We ran r²SCAN on Bi1 Li2 O3 (space group C2) and found that its mean atomic volume is 11 A^3/atom.
We ran r2SCAN+rVV10 on Ag1 Nd1 Se2 (space group R-3m) and found that its mean atomic volume is 25 A^3/atom.